First-principles data

## cesium rubidium plutonium chloride Cs<sub>2</sub>RbPuCl<sub>6</sub> [P2<sub>1</sub>/c]
r²SCAN+rVV10 results
magnetic moment: 0.50 μB/atom

## CaCoZn<sub>11</sub> intermetallic [C2/m]
r2SCAN results
magnetic moment: 0.00 μB/atom

## Ag<sub>2</sub>CdSnSeS<sub>3</sub> [Cm], holes
r²SCAN+SOC results
remark: The undoped crystal's own electrons and holes change the coefficient by 10 μV/K or more up to 10¹⁸ per cm³ at 600 K and up to 10¹⁹ at 900 K, and the second set's often at heavier doping and lower temperature too. Those values, of which some even have their sign reversed, hang on the gap, and on giving electrons and holes the same relaxation time. r2SCAN usually makes a gap too narrow. HSE06 gives these bands a gap of 1.14 eV
Seebeck coefficient at 300 K (doping 1e+18 per cm³): 522 μV/K
Seebeck coefficient at 300 K (doping 1e+19 per cm³): 328 μV/K
Seebeck coefficient at 300 K (doping 1e+20 per cm³): 166 μV/K
Seebeck coefficient at 300 K (doping 1e+21 per cm³): 81 μV/K

## cerium rhodium silicide Ce<sub>4</sub>Rh<sub>12</sub>Si [Im-3m]
r2SCAN results
shear modulus: 36.4 GPa
Young's modulus: 103 GPa
Poisson ratio: 0.41
density: 10.8 g/cm³
hydrostatic bulk modulus: 184 GPa
universal anisotropy index: 0.29

## Sc2GeSe5 [R-3m]
r²SCAN+rVV10 results
density: 4.53 g/cm³
energy above competing phases: 138 meV/atom
cohesive energy: 4.46 eV/atom

## ordered TiTa<sub>0.8</sub>Nb<sub>0.2</sub> [C2/m]
r2SCAN results
plasma frequency: 3.54 eV
rms Fermi velocity: 2.46 ×10⁵ m/s
resistivity times mean free path: 10.4 ×10⁻¹⁶ Ω m²
lowest plasma frequency: 2.71 eV
highest plasma frequency: 4.74 eV
resistivity times mean free path along best axis: 5.96 ×10⁻¹⁶ Ω m²

## Ca<sub>3</sub>AgSn<sub>3</sub>Bi<sub>2</sub> intermetallic [P-62m]
r²SCAN+rVV10 results
interband ε2 (3 eV): 13
interband ε2 (5 eV): 7.4

## ordered Ba<sub>0.5</sub>Ca<sub>0.5</sub>Te [P6<sub>3</sub>/mmc]
r²SCAN+rVV10 shifted to the HSE06 gap results
refractive index at long wavelengths: 2.40
electronic permittivity: 5.76
refractive index at 589 nm: 2.60
birefringence at long wavelengths: 0.086
birefringence at 589 nm: 0.157
onset of direct absorption at 1 per μm: 2.86 eV

## MgZnTe2 [P-4m2], holes
r²SCAN+SOC results
highest power factor over relaxation time (300 K): 6.9 ×10¹⁰ W/(m K² s)
highest power factor over relaxation time (600 K): 20 ×10¹⁰ W/(m K² s)
highest power factor over relaxation time (900 K): 38 ×10¹⁰ W/(m K² s)

## cadmium iodide CdI<sub>2</sub> [P-3m1], isolated sheet, 1 layer
rVV10 results
cleavage energy: 0.27 J/m2

## Pt2Mo-type VNi<sub>2</sub> [Immm]
MEAM (force field) results
remark: doubtful: it relaxed to a cell whose proportions differ from the given one's by over 8%
lowest optical phonon at the zone centre (negative if imaginary): 226.0 cm⁻¹

## ZnSb<sub>2</sub>O<sub>4</sub> [P4<sub>2</sub>/mbc]
HSE06 results
calculated least direct gap: 3.66 eV
calculated band gap with spin-orbit coupling: 3.62 eV
calculated least direct gap with spin-orbit coupling: 3.65 eV

## nickel manganese oxide NiMn<sub>7</sub>O<sub>16</sub> [P2/m], (201) surface plane, on: cation
r2SCAN results
adsorption energy of NH3 on a metal or metalloid ion: -1.96 eV

## titanium platinum silicide TiPtSi [F-43m], +1% biaxial strain in the (110) plane
r2SCAN results
energy relative to the unstrained cell: 3.122 meV/atom
mean in-plane stress, positive in tension: 3.079 GPa

## MnPd<sub>6</sub>Au<sub>2</sub> intermetallic [C2/m]
r2SCAN results
sizes of spin moments (with spin-orbit coupling, Mn): 4.23 μB
sizes of spin moments (with spin-orbit coupling, Pd): 0.18 μB
net spin moment (with spin-orbit coupling): 5.43 μB per formula unit

## indium tantalum telluride In<sub>2</sub>Ta<sub>3</sub>Te<sub>6</sub> [R32]
r²SCAN+rVV10 results
remark: metallic, and in good metals electrons carry most of the heat
bulk over shear modulus: 1.47
longitudinal sound speed: 3.15 km/s
transverse sound speed: 1.88 km/s
mean sound speed: 2.09 km/s
Debye temperature: 204 K
minimum lattice thermal conductivity: 0.42 W/(m K)

## MgMnO2 [R-3m]
r²SCAN+U results
electron effective mass: 0.35 m_e

## SrCaAl intermetallic [Cmcm]
r2SCAN results
mean Bader charge (Sr): 0.35 e
mean Bader charge (Ca): 1.15 e
mean Bader charge (Al): -1.49 e

## PtTe2 [P63mc]
r²SCAN+rVV10 results
mean Bader charge (Pt): -0.43 e
mean Bader charge (Te): 0.22 e

## amorphous Y<sub>17.8</sub>Zr<sub>10.9</sub>Hf<sub>7.6</sub>O<sub>63.7</sub>
r²SCAN+rVV10 results
remark: a learned potential made the glass
electronic dielectric constant: 4.20
static dielectric constant: 20.6

## barium gallium tin arsenide Ba<sub>2</sub>GaSnAs [P2<sub>1</sub>/m], holes
r²SCAN+SOC results
remark: The undoped crystal's own electrons and holes change the coefficient by 10 μV/K or more up to 10¹⁹ per cm³ at 300 K, up to 10²⁰ at 600 K and up to 10²⁰ at 900 K, and the second set's often at heavier doping and lower temperature too. Those values hang on the gap, and on giving electrons and holes the same relaxation time. r2SCAN usually makes a gap too narrow. HSE06 gives these bands a gap of 0.22 eV
highest power factor over relaxation time (300 K): 4.2 ×10¹⁰ W/(m K² s)
highest power factor over relaxation time (600 K): 9.5 ×10¹⁰ W/(m K² s)
highest power factor over relaxation time (900 K): 10 ×10¹⁰ W/(m K² s)

## zinc indium sulfide ZnIn<sub>2</sub>S<sub>4</sub>, isolated sheet
N12 results
remark: doubtful
ionization potential: 4.08 eV

## Al<sub>x</sub>Ga<sub>1−x</sub>P (x = 0.125)/GaAs<sub>1−x</sub>P<sub>x</sub> (x = 0.4375) heterojunction, pseudomorphic on Al<sub>0.125</sub>Ga<sub>0.875</sub>P(001)
HSE06+SOC results
electron barrier from the first layer into the second: 0.051 eV
hole barrier from the first layer into the second: -0.517 eV
calculated first layer's gap: 2.239 eV
calculated second layer's gap: 1.772 eV

## gallium telluride Ga<sub>2</sub>Te<sub>3</sub> [Imm2]
r²SCAN+rVV10 results
mean on site force constant (Ga): 125 N/m
mean on site force constant (Te): 106 N/m